{"compound": "NiSnO3", "space_group": "R-3", "method": "r2SCAN+U", "magnetic moment [μB/formula unit]": 0.00}
{"compound": "Rb4RuO4", "space_group": "I4/m", "method": "r²SCAN", "magnetic moment [μB/formula unit]": 0.00}